Simulation summary

Task: estimate the strained cells' stresses (r²SCAN) result for chalcopyrite CuGaS2 [I-42d].
Answer: longitudinal elastic stiffness given to AMSET 139 GPa

Task: estimate the r²SCAN result for tetragonal Al2Ni2Y [P4/nmm].
Answer: Bader partial charge averaged over Y sites 1.72 e, Bader partial charge averaged over Ni sites -2.20 e and Bader partial charge averaged over Al sites 1.34 e

Task: estimate the HSE result for orthorhombic Al2Na2Po3Te [Fmm2] (remark: doubtful: it includes the strain energy of another functional's geometry).
Answer: NaAlPo2–NaAlTe2 mixing energy (I4/mcm endmembers as reference) 1.957 meV atom⁻¹

Q: What does LDA give for cubic AgCuSi [F-43m]?
A: The E_f is 0.17 eV per atom.

Q: What does r²SCAN give for a dilute Sn impurity in fcc Pt (remark: it replaces Pt)?
A: The solution energy relative to the elemental solute is -1.39 eV, the solution energy at the solubility limit is 0.18 eV, the volume change of the host lattice is 3.7 Å³ per solute atom and the vacancy–solute binding energy at the most strongly binding neighbor site is 0.19 eV.

Q: What does PBE0 give for a Ti-for-Hf substitution (Ti_{Hf}) in orthorhombic HfO2 [Pca21] (remark: the host may rearrange around Ti_Hf(+2))?
A: The (+/2+) CTL above the VBM is 0.81 eV.

Q: What does HSE06 + spin-orbit coupling give for conduction-band electrons in wurtzstannite Cu2Se4SiZn?
A: The Seebeck coefficient α for a doping density of 1e+18/cm³ at 900 K is -422 μV/K, the Seebeck coefficient α for a doping density of 1e+19/cm³ at 900 K is -235 μV/K and the Seebeck coefficient α for a doping density of 1e+20/cm³ at 900 K is -125 μV/K.

Q: What does rigid-ion Morse (force field) give for rhombohedral CaMnO6Si2 [R-3]?
A: The lowest zone-center optical phonon frequency (negative if imaginary) is 91.92 1/cm.

Q: What does r²SCAN give for hexagonal AlC2GeMo4 [P-6m2]?
A: The C_abs/V of a small sphere in water (400–700 nm) is 14 μm²/μm³ and the C_abs/V of a small sphere in water (700–1350 nm) is 4.3 μm²/μm³.

Q: What does r²SCAN with HSE06 band edges give for the O self-interstitial (O_{i}) in monoclinic Ca2O8Zr3 [C2/m] (growth conditions giving the lowest defect formation energy)?
A: The defect formation energy at the valence band maximum (q = +2) is -0.14 eV, the defect formation energy at the valence band maximum (q = +1) is 0.91 eV, the defect formation energy at the valence band maximum (q = 0) is 2.04 eV, the defect formation energy at the valence band maximum (q = -1) is 4.85 eV and the defect formation energy at the valence band maximum (q = -2) is 7.94 eV.

Q: What does HSE06 + spin-orbit coupling give for conduction-band electrons in orthorhombic CN2OSn2 [Pccn]?
A: The highest power factor normalised by the relaxation time at 300 K is 5.9 ×10¹⁰ W/(m K² s), the highest power factor normalised by the relaxation time at 600 K is 21 ×10¹⁰ W/(m K² s) and the highest power factor normalised by the relaxation time at 900 K is 38 ×10¹⁰ W/(m K² s).

Task: estimate the r²SCAN result for monazite-type BiO4P (at T = 300 K).
Answer: 50% thermal conductivity accumulation frequency at 100 nm grain size 80 1/cm and 90% thermal conductivity accumulation frequency at 100 nm grain size 519 1/cm

Task: estimate the r²SCAN+rVV10 result for C8H6CuN8 [C2/c].
Answer: E_hull 328 meV atom⁻¹, E_coh 4.96 eV per atom and density 1.66 g cm⁻³

Q: What does r²SCAN+rVV10 give for amorphous Te46Ge36As18 (remark: a learned potential made the glass; this method failed its lab check; its conductivities tend to be low)?
A: The 100 K thermal conductivity by the Allen-Feldman (AF) method is 0.140 W/mK, the 150 K thermal conductivity by the Allen-Feldman (AF) method is 0.147 W/mK, the 200 K thermal conductivity by the Allen-Feldman (AF) method is 0.149 W/mK, the 250 K thermal conductivity by the Allen-Feldman (AF) method is 0.151 W/mK, the 400 K thermal conductivity by the Allen-Feldman (AF) method is 0.152 W/mK and the 500 K thermal conductivity by the Allen-Feldman (AF) method is 0.152 W/mK.

Task: estimate the GGA-PBEsol result for monoclinic AgCu2FrSeTe [Cm] (1/1 SL).
Answer: E_f -0.27 eV per atom

Q: What does r²SCAN+D3(BJ) give for monoclinic AlHfZr [Pm]?
A: The average DOS within approximately ±0.4 eV of the Fermi level is 0.677 states/eV per atom and the Zr2Al–Hf2Al mixing energy (P-62m endmembers as reference) is 13.98 meV atom⁻¹.

Task: estimate the r²SCAN + spin-orbit coupling result for NaV2O6H [C2/c].
Answer: valence-band spin splitting 0.00 meV, spin-splitting coefficient α_VB 0.00 eV Å, conduction band spin-splitting energy 0.00 meV and linear spin-splitting coefficient of the conduction band 0.00 eV Å

Q: What does r²SCAN give for tetragonal Ga2MgY2 [P4/mbm]?
A: The C_abs/V of a small sphere in water (400–700 nm) is 19 μm²/μm³ and the C_abs/V of a small sphere in water (700–1350 nm) is 9.3 μm²/μm³.

Q: What does r²SCAN+rVV10 give for monoclinic Al5CuTe8 [C2]?
A: The number of electrons in occupied 3d states per Cu atom is 9.8, the barycentre of the filled part of the Cu 3d band referenced to the valence band edge E_v is -1.69 eV, the number of electrons in occupied 3p states per Al atom is 1.8, the number of electrons in occupied 5s states per Te atom is 1.7, the barycentre of the filled part of the Te 5s band referenced to the valence band edge E_v is -11.40 eV and the number of electrons in occupied 5p states per Te atom is 4.4.

Task: estimate the HSE result for rhombohedral CGeSi8 [R3m].
Answer: lowest zone-center optical phonon frequency (negative if imaginary) 74.58 1/cm

Q: What does RPBE give for the (01-11) surface of GeTe2 [P-3m1]?
A: The E_ad of H using RPBE is 0.28 eV.

Task: estimate the PET-OMat-S (machine-learned potential) result for hexagonal BiNa3Sb2Sr3 [P-62m].
Answer: C44 22.16 GPa, Poisson's ratio (Hill) 0.244, polycrystalline longitudinal sound velocity 3.369 km/s, polycrystalline shear wave velocity 1.962 km/s and Debye temperature from elastic constants 202.1 K

Q: What does HSE give for CaAgInSi2 [I-4m2]?
A: The average volume per atom is 21.0 Å³ per atom.

Task: estimate the the RPA on formation and cohesion (on r²SCAN's orbitals) result for triclinic B2O6ScY [P-1].
Answer: RPA formation energy -3.34 eV per atom and RPA cohesive energy 6.75 eV per atom

Q: What does r²SCAN give for a (1 1 2)-oriented tetragonal AgCuSnTe4Zn surface [I-4] (remark: may be polar)?
A: The surface energy is 0.37 J m⁻².

Task: estimate the rigid-ion Morse (force field) result for tetragonal MgO2Zn [P4/mmm] (uniaxial ε_[110] = +1%, ε_⊥ = 0).
Answer: E_strained − E_unstrained 0.843 meV atom⁻¹ and uniaxial stress (tension positive) 2.837 GPa

Task: estimate the r²SCAN result for trigonal Al2Si2Y [P-3m1].
Answer: nearest-neighbour Al–Si distance 2.50 Å and nearest-neighbour Y–Si distance 2.97 Å

Task: estimate the r²SCAN result for tetragonal Co3Mn4 [I4/mmm].
Answer: theoretical VBM–CBM gap 0.00 eV

Task: estimate the HISS result for a (1 0 0)-oriented monoclinic C4Hf5N surface [C2/m] (thickness t = 14.1 Å).
Answer: average DOS within approximately ±0.2 eV of the Fermi level 0.200 states/eV per atom

Q: What does GGA-PBEsol give for orthorhombic SiW7 [Fmmm] (remark: doubtful: it relaxed to a cell whose proportions differ from the given one's by over 8%)?
A: The average volume per atom is 15.3 Å³ per atom.

Q: What does TASK give for hexagonal PRbZn [P63/mmc]?
A: The electron effective mass is 0.45 m_e.

Task: estimate the r²SCAN+rVV10 with HSE06 band edges result for a N-for-S substitution (N_{S}) in orthorhombic S3Sb4Se3 [Pmc21] (2b (0.5, 0.45, 0.27)).
Answer: number of unpaired electrons per defect of charge +3 2, number of unpaired electrons per defect of charge +2 1 and number of unpaired electrons per defect of charge -1 0.00